DFT results

Task: estimate the DFT-r2SCAN result for double perovskite Sr₂ScTaO₆ (P2₁/c).
Answer: unit cell volume 261.8 Å³ and number of formula units Z 2

Q: What does DFT-r2SCAN give for Lu₃Sc₂Te₇ (C2/m)?
A: The unit cell volume is 707.3 Å³ and the number of atoms in the cell is 24.

Q: What does DFT (LDA) give for caesium dichloroiodide (R3̄m)?
A: The unit cell volume (hexagonal axes) is 377.0 Å³ and the number of atoms in the cell is 12.

Q: What does DFT (LDA) give for In4GaP5 (Cm)?
A: The unit cell volume is 473.9 Å³, the number of formula units Z is 2 and the volume per atom is 23.70 Å³.

Task: estimate the r2SCAN+rVV10 result for Ti₄WCo₃ (P4/mmm).
Answer: unit cell volume (Z = 1) 108.5 Å³

Q: What does AM05 give for cubic monocalcium silicate perovskite (Pm3̄m)?
A: The unit cell volume is 46.06 Å³ and the number of atoms in the cell is 5.

Task: estimate the DFT-PBEsol result for V₅Pt (Cmmm).
Answer: unit cell volume (12 atoms) 157.8 Å³

Task: estimate the PET-OMat-S (machine-learned potential) result for LiVCoAl (F4̄3m).
Answer: unit cell volume (Z = 4) 192.1 Å³

Task: estimate the DFT-r2SCAN result for BaCu₂Ge (P6₃/mmc).
Answer: unit cell volume 176.5 Å³ and number of atoms in the cell 8

Q: What does DFT-r2SCAN give for Sc₂MnGa (P4/mmm)?
A: The unit cell volume (4 atoms) is 76.17 Å³.

Task: estimate the HSE12 result for Au₆BSn₂ (Fm3̄m).
Answer: unit cell volume 660.3 Å³ and number of atoms in the cell 36

Q: What does DFT-PBEsol give for RuPdAs (P4/nmm)?
A: The unit cell volume is 91.89 Å³ and the number of formula units Z is 2.

Task: estimate the DFT-r2SCAN result for Ti₃MoGa₂ (P4/mmm).
Answer: unit cell volume 94.40 Å³, number of formula units Z 1 and volume per atom 15.73 Å³

Task: estimate the DFT-HSE06 result for SrYAu₂Zn₂ (C2/m).
Answer: unit cell volume (12 atoms) 280.9 Å³

Q: What does DFT-PBE give for cubic cadmium(II) fluoride?
A: The unit cell volume is 165.6 Å³, the number of atoms in the cell is 12 and the volume per atom is 13.80 Å³.

Q: What does r2SCAN+rVV10 give for MnSbTe (P3m1)?
A: The unit cell volume (3 atoms) is 75.18 Å³ and the volume per atom is 25.06 Å³.

Task: estimate the r2SCAN+rVV10 result for BaMgCl₄ (I4₁/a).
Answer: unit cell volume 678.0 Å³, number of formula units Z 4 and volume per atom 28.25 Å³

Q: What does DFT-PBE give for PbNiF6 (R-3)?
A: The unit cell volume (hexagonal axes, 24 atoms) is 386.4 Å³.

Task: estimate the DFT-PBEsol result for CsLiCrO4 (F-43m).
Answer: unit cell volume 540.8 Å³ and number of formula units Z 4

Task: estimate the DFT-PBEsol result for BaCaSn₂O₆ (P4/mmm).
Answer: unit cell volume 135.1 Å³ and number of formula units Z 1

Task: estimate the DFT-r2SCAN result for HfNi₇As₂ (I4/mmm).
Answer: unit cell volume 260.2 Å³ and number of formula units Z 2

Task: estimate the r2SCAN+D3(BJ)-ATM+SOC result for Y₂Ag₂Mg₂Ga (Cm).
Answer: unit cell volume 302.8 Å³ and number of formula units Z 2

Q: What does DFT-PBEsol give for SrNiCoSn2 (P4/nmm)?
A: The unit cell volume is 201.2 Å³, the number of atoms in the cell is 10 and the volume per atom is 20.12 Å³.

Q: What does SCAN give for AgAl₇ (P2/m)?
A: The unit cell volume (8 atoms) is 128.9 Å³.